Simulation summary

the junction between YScO3 and Ba0.5Pb0.5TiO3, coherently strained to (001)-oriented SrTiO3 was studied in a dielectric-dependent hybrid+SOC, where its ΔEv (YScO3 relative to Ba0.5Pb0.5TiO3) equals -1.140 eV, its computed band gap of YScO3 equals 6.835 eV and its computed band gap of Ba0.5Pb0.5TiO3 equals 2.465 eV.